Calculated properties

formula & symmetry & system & theory & remark & surface energy [J/m2] \\
\hline
A15 Nb$_{3}$Ir & - & (221)-oriented surface & r²SCAN & - & 2.91 \\
Co$_{4}$NiIr$_{5}$ & Amm2 & (151)-oriented surface & r²SCAN & - & 2.59 \\
Mo$_{2}$GaC MAX phase & P6$_{3}$/mmc & (10-10)-oriented surface, 5.3 Å film & HSE & doubtful: it includes the strain energy of another functional's geometry & 2.64 \\
TeOF$_{2}$ & P2$_{1}$ & (100)-oriented surface, terminated by a half-occupied layer of F over Te & r²SCAN & - & 0.17 \\